DFT results

| crystal | symmetry | system | method | remark | result |
|---|---|---|---|---|---|
| BaLuCuSe3 | #63 | - | PBEsol0 | - | lowest optical phonon frequency at Γ (imaginary shown as negative) 47.92 cm^-1 |
| Cu3Ga2 | #12 | - | r2SCAN | - | unscreened Drude plasma frequency ħω_p 8.31 eV; minimum principal-axis bare plasma energy ħω_p,min 7.84 eV; energy of the lowest-lying plasmon 15.57 eV; plasmonic quality factor −ε1/ε2 at 633 nm 0.95; absorptance averaged over the solar spectrum in the opaque limit 23 %; T_vis of a 10 nm film 22 % |
| Cs3SbS3 | #198 | (1 0 0)-oriented surface, terminated by S over 2 Cs, from the bulk band edges | r2SCAN+rVV10 | - | surface electron affinity (EA) 0.92 eV |
| IrCuAl2 | #67 | - | r2SCAN | - | Δa/a (%) per 1% ΔV/V 0.33; Δb/b (%) per 1% ΔV/V 0.32; percent c-axis strain at 1% volumetric strain 0.35 |
| ScxIn1−xNbO4 (x = 0.25) | #13 | statistically disordered mixed crystal | r2SCAN | - | average volume per atom 12.0 A^3/atom |
| CoNi2Zn | #123 | - | r2SCAN | - | crystallographic density Dx 9.02 g/cc |
| CsNiThSe3 | #2 | - | r2SCAN+rVV10 | - | electron effective mass for density of states calculations 7.8 m_e; effective density of states in the conduction band at 300 K 5.5e+20 cm⁻³; E(next same-spin CB) − E(lowest CB) 0.07 eV; effective mass (holes) 8.1 m_e; effective hole mass for density of states calculations 8.9 m_e; effective DOS Nv (T = 300 K) 6.7e+20 cm⁻³ |
| RbTiSe2S | P-1 | - | r2SCAN+rVV10 shifted to the HSE06 gap | - | calculated onset energy in excess of the band gap Eg 0.45 eV; direct optical absorption onset E_onset at 10 μm⁻¹ 2.12 eV; ideal solar cell efficiency η (thickness L = 0.5 μm, direct absorption) 22.9 % |
| Ca5MgTe6 | #12 | N_{Te} defect, 4i site at (0.26, 0, 0.74) | r2SCAN+rVV10 with HSE06 band edges | - | N_unpaired (q = +2) 1; N_unpaired (q = +1) 0.00; N_unpaired (q = -1) 0.00 |
| BaIr4Si4 | #87 | - | r2SCAN | - | shear modulus μ 62.0 GPa; elastic modulus (E) 166 GPa; negative ratio of transverse to axial strain 0.34; crystallographic density Dx 10.7 g/cc; bulk modulus (K) 169 GPa; universal anisotropic index 0.22 |
| Pt3AuSn6 | #166 | - | r2SCAN | - | formation energy from the elements -0.42 eV atom⁻¹ |
| RbK(OH)2 | #87 | - | r2SCAN | - | formation energy relative to the convex hull 27 meV atom⁻¹; E_coh 3.39 eV atom⁻¹; crystallographic density Dx 3.09 g/cc |
| LaTaN3 | C2/m | - | r2SCAN | - | lanthanum electric field gradient (Vzz) -8.99 ×10²¹ V/m²; La-site field-gradient asymmetry parameter 0.68; absolute value of the nuclear quadrupole coupling constant of lanthanum 44.8 MHz; highest La NQR frequency 9.13 MHz; tantalum electric field gradient (Vzz) 12.7 ×10²¹ V/m²; Ta-site field-gradient asymmetry parameter 0.31 |
| LaCuO3 | #40 | - | r2SCAN+rVV10 | - | calculated electronic band gap 1.27 eV |
| Zr2PdPt | #38 | - | r2SCAN | - | number of 4d electrons per zirconium atom in filled states 2.9; occupied Zr 4d band centre relative to EF -2.56 eV; number of 4d electrons per palladium atom in filled states 9.1; occupied Pd 4d band centre relative to EF -4.02 eV; number of 5d electrons per platinum atom in filled states 8.8; occupied Pt 5d band centre relative to EF -4.16 eV |
| Hg2GeTe4 | #42 | - | HSE06 | doubtful: a label or description may not fit the structure that was computed | lattice parameter along the a axis 9.186 Å; cell length b 9.190 Å |
| HfC(100) on a BAsO4(100) substrate | - | - | r2SCAN+rVV10 | this method failed a lab check: work of separation | interfacial work of separation 0.603 J m-2 |
| AgCd2InSe4 | I-42m | Sr on Ag's site | r2SCAN+rVV10 with HSE06 band edges | - | charge-state transition level (+/0) referenced to the VBM 1.18 eV; charge-state transition level (+/0) under the CBM 0.01 eV |
| Zr3Ga | Pm-3n | - | r2SCAN | - | ε1 at 633 nm -6.0; imaginary relative permittivity (2nk) at 633 nm 23 |
| TiWPtAl3 | #38 | - | PET-MAD-S 1.6 (machine-learned potential) | without LO-TO splitting | highest optical phonon frequency at Γ 384 cm^-1 |
| Mg8NiGa2 | #12 | - | r2SCAN | - | K0 51 GPa |
| AlAs1−xPx (x = 0.5)/AlxGa1−xP (x = 0.1875) heterostructure on GaP(001) | - | - | HSE06 + SOC | - | conduction band offset (second layer relative to the first layer) 0.467 eV; valence band offset (first layer relative to the second layer) -0.086 eV; calculated bandgap of the first layer 1.852 eV; calculated bandgap of the second layer 2.233 eV |
| AgRhSe2 | #194 | - | r2SCAN | has imaginary modes; without LO-TO splitting | highest optical phonon frequency at Γ 273 cm^-1 |
| Ta6Mn5Ru | Immm | - | r2SCAN | - | free-carrier plasma frequency 4.21 eV; root mean square (RMS) electron velocity on the Fermi surface 6.41 ×10⁵ m/s; ρ0 × λ 18.2 ×10⁻¹⁶ Ω m²; lowest plasma frequency ωp 4.01 eV; maximum plasma frequency 4.31 eV; figure of merit ρλ along the optimal transport axis 17.2 ×10⁻¹⁶ Ω m² |
| Ba2Co(BO3)2 | #12 | - | r2SCAN+U | - | root mean square displacement (RMSD) of B along the crystallographic a axis at 298 K 0.081 Å; rms displacement u_rms of B along [010] at T = 298 K 0.077 Å; rms vibrational amplitude of boron in the c direction at 298 K 0.089 Å; root mean square displacement (RMSD) of O along the crystallographic a axis at 298 K 0.088 Å; rms displacement u_rms of O along [010] at T = 298 K 0.084 Å; rms vibrational amplitude of oxygen in the c direction at 298 K 0.123 Å |
| half-Heusler TaCoSn | F-43m | - | HSE06 | - | calculated largest energy gap near the Fermi level 1.530 eV; calculated ε(lowest unoccupied) − ε(highest occupied) 1.530 eV |
| Ru0.5Mn0.5Si | P213 | random alloy | r2SCAN | - | mean abs. μ_spin in Ru spheres 0.17 μB; mean abs. μ_spin in Mn spheres 2.72 μB; mean abs. μ_spin in Si spheres 0.07 μB |
| Ca2CdO3 | #15 | - | SevenNet-l3i5 (machine-learned potential) | - | polycrystalline shear wave velocity 3.455 km s⁻¹; Debye temperature (elastic) 475.7 K |
| TiNiPdIn | #216 | - | r2SCAN | - | K0 159 GPa |
| Ti2Pt2AlSb | #122 | (1 0 1)-oriented surface, terminated by half a layer of Pt over TiSb | r2SCAN | - | outward relaxation of surface Pt atoms relative to the slab center -0.28 Å |
| KLa2NbO6 | C2/m | - | r2SCAN | - | K-projected ⟨ωph⟩ 142 cm^-1; La-projected ⟨ωph⟩ 139 cm^-1; Nb-projected ⟨ωph⟩ 272 cm^-1; O-projected ⟨ωph⟩ 389 cm^-1 |
| Rb2PoSe4 | C2/m | - | r2SCAN+rVV10 | - | effective mass mn* for electrons 21° away from [101] 0.19 m_e; effective mass mn* for electrons 20° away from [10−1] 2.0 m_e; electron effective mass along [010] 6.4 m_e |